Compound; Space group; Method; Result
Ta2Hf3Ge3; No. 193; DFT-r2SCAN; "interband ε2 (0.5 eV) 49; interband ε2 (0.75 eV) 37; interband ε2 (1 eV) 24; interband ε2 (1.25 eV) 25; interband ε2 (1.5 eV) 24; interband ε2 (2 eV) 25"
CaYAu2; P4/mmm; DFT-r2SCAN; "interband ε2 (3 eV) 7.7; interband ε2 (5 eV) 6.1"